Computed values

Ca1 Cs2 H4 [I4/mmm, No. 139] by r2SCAN+rVV10 => volume of the unit cell 318.2 Å³, number of formula units Z 2, volume per atom 22.73 Å³